Calculated properties

MgZn4Se3Te2 (space group R3m) | DFT (PBEsol) | hole mass (harmonic mean over directions): 0.237 m_e | shear modulus (Hill average): 22.17 GPa | Young's modulus (Hill average): 58.50 GPa | elastic constant C11: 90.68 GPa | elastic constant C12: 38.27 GPa
intermetallic Sc4In3Sn (space group Pmm2) | DFT (r2SCAN) | states at the Fermi level: 0.85 per eV per atom